r2SCAN+U gives triclinic Co2Fe3P6TeO24 [P1] a shear modulus of 51.7 GPa, a Young's modulus of 135 GPa, a Poisson ratio of 0.31, a density of 3.70 g/cm³, a hydrostatic bulk modulus of 114 GPa and a universal anisotropy index of 0.19.
r2SCAN+rVV10 predicts that C10H10N4O2 [C2/c] has a shear modulus of 7.8 GPa, a Young's modulus of 19.6 GPa, a Poisson ratio of 0.25, a density of 1.58 g/cm³, a hydrostatic bulk modulus of 10.9 GPa and a universal anisotropy index of 2.0.
r2SCAN+rVV10 gives monoclinic GePN3 [P21] a shear modulus of 94 GPa and a Young's modulus of 222 GPa.
r2SCAN+rVV10 gives monoclinic BaAsSe2 [C2] a shear modulus of 10.7 GPa, a Young's modulus of 28.8 GPa, a Poisson ratio of 0.35, a density of 4.97 g/cm³, a hydrostatic bulk modulus of 31.6 GPa and a universal anisotropy index of 6.5.
r2SCAN predicts that orthorhombic PtCuAuZn [Pmmm] has a shear modulus of 64.5 GPa, a Young's modulus of 173 GPa, a Poisson ratio of 0.34, a density of 15.1 g/cm³, a hydrostatic bulk modulus of 179 GPa and a universal anisotropy index of 0.51.
r2SCAN gives orthorhombic MnFeB2 [Amm2] a shear modulus of 188 GPa, a Young's modulus of 446 GPa, a Poisson ratio of 0.19, a density of 6.62 g/cm³, a hydrostatic bulk modulus of 238 GPa and a universal anisotropy index of 0.13.
r2SCAN predicts that tetragonal lanthanum aluminum germanide [I41md] has a shear modulus of 53.3 GPa, a Young's modulus of 130 GPa, a Poisson ratio of 0.22, a density of 5.60 g/cm³, a hydrostatic bulk modulus of 74.6 GPa and a universal anisotropy index of 0.32.
r2SCAN gives monoclinic strontium selenite [P21/m] a shear modulus of 29.5 GPa, a Young's modulus of 75.7 GPa, a Poisson ratio of 0.28, a density of 4.65 g/cm³, a hydrostatic bulk modulus of 55.1 GPa and a universal anisotropy index of 1.4.
r2SCAN predicts that Mg4Ni5Sb4 [R3m] has a shear modulus of 50.3 GPa, a Young's modulus of 129 GPa, a Poisson ratio of 0.28, a density of 6.57 g/cm³, a hydrostatic bulk modulus of 99.7 GPa and a universal anisotropy index of 0.24.
r2SCAN gives orthorhombic Ba2HfO4 [Pbam] a shear modulus of 44.6 GPa, a Young's modulus of 117 GPa, a Poisson ratio of 0.32, a density of 7.29 g/cm³, a hydrostatic bulk modulus of 106 GPa and a universal anisotropy index of 1.0.
r2SCAN gives HfTi3 [Pmmn] a shear modulus of 53.1 GPa, a Young's modulus of 138 GPa, a Poisson ratio of 0.30, a density of 7.20 g/cm³, a hydrostatic bulk modulus of 114 GPa and a universal anisotropy index of 0.02.
r2SCAN predicts that Na6Ge2S7 [C2/c] has a shear modulus of 13.1 GPa, a Young's modulus of 33.6 GPa, a Poisson ratio of 0.29, a density of 2.44 g/cm³, a hydrostatic bulk modulus of 26.1 GPa and a universal anisotropy index of 0.64.
r2SCAN predicts that trigonal Hf8Zr8C12F9 [P-3m1] has a shear modulus of 77 GPa and a Young's modulus of 192 GPa.
r2SCAN+rVV10 gives BaCa2SbP [P4mm] a shear modulus of 11.8 GPa, a Young's modulus of 31.2 GPa, a Poisson ratio of 0.32, a density of 3.26 g/cm³, a hydrostatic bulk modulus of 27.8 GPa and a universal anisotropy index of 2.1.
r2SCAN+U gives triclinic CrTi3Sb2(PO4)6 [P1] a shear modulus of 49.4 GPa, a Young's modulus of 111 GPa, a Poisson ratio of 0.12, a density of 3.57 g/cm³, a hydrostatic bulk modulus of 47.5 GPa and a universal anisotropy index of 0.34.
r2SCAN+rVV10 gives tetragonal ordered RbMg0.5Cd0.5As [P-4m2] a shear modulus of 16.9 GPa, a Young's modulus of 42.4 GPa, a Poisson ratio of 0.26, a density of 4.46 g/cm³, a hydrostatic bulk modulus of 28.6 GPa and a universal anisotropy index of 1.0.